Calculated properties

crystal	symmetry	theory	remark	magnetic moment [μB/formula unit]
Co1 Ni2 Pt1	P2/m	LAK	another spin order may be lower	3.87
Au1 Sn2	Fm3̄m	DFT-r2SCAN	-	0.00
LiGeI3	P3m1	r2SCAN+D4	-	0.00
Ag1 Al1 Au2	Fm3̄m	DFT-r2SCAN	-	0.00
Mn1 Pb1 Pd2	Fm3̄m	DFT-PBEsol	-	4.23
Cu2 Ru1 S3	Pc	r2SCAN+rVV10	-	0.00
KCr4O8	I4/m	DFT-r2SCAN	-	9.00
Co1 F4 Ni1	I4/mcm	DFT-r2SCAN	-	0.00
Al4 B1 Y1	P6/mmm	DFT-r2SCAN	-	0.00
Bi1 O6 Rh1 Ti1	P312	DFT-r2SCAN	-	0.00
RbFeO₂ (rubidium ferrite)	Pna2₁	r2SCAN+U+rVV10	-	0.00
Hf1 Mn1 Si2	Immm	DFT-r2SCAN	-	0.00
BaCuAu	P63/mmc	DFT-r2SCAN	-	0.00
Fe1 Li2 Se3	C2/m	PBE+U	another spin order may be lower	4.01
H6 Mg2 Rh1	Fm3̄m	r2SCAN+rVV10	-	0.00
ZrPtSi	Pnma	DFT-r2SCAN	-	0.00
Cl3 I1 Pt1 Rb2	Amm2	r2SCAN+rVV10	-	0.00
Al3 Co1 Cu2	P4/mmm	DFT-PBEsol	-	0.41
rhombohedral perovskite mercury titanate	R3c	DFT-r2SCAN	-	0.00
F11 Hf2 Li1 Ni1	C2/m	DFT-r2SCAN	another spin order may be lower	2.00
Cd1 Ni1 O4 V1	Cmcm	DFT-r2SCAN	another spin order may be lower	1.00
TaMnGa2	Cmmm	DFT-r2SCAN	another spin order may be lower	3.16
Au3 Mg1	Pmmn	DFT-r2SCAN	-	0.00
Ga1 Si1 Ta3	Pmc2₁	DFT-r2SCAN	-	0.00
YbMn2Sb2	P-3m1	DFT-r2SCAN	-	0.00
Ge1 Mo1 O4	P4̄2₁m	DFT-PBEsol	other calculations of this phase find no net moment	1.33
ZnFeAl2Te6	P2	r2SCAN+rVV10	-	0.08
NaBaP	P-62m	r2SCANh	-	0.00
Ag1 Ga1 U1	P6₃/mmc	DFT-PBEsol	another spin order may be lower	2.81
CaFe2PtO6	R3	DFT-r2SCAN	-	0.00
Ba8 Nb15 O48 Sb1	Cm	r2SCANh	-	0.00
Sb2SiTe5	P2/m	r2SCAN+rVV10	-	0.00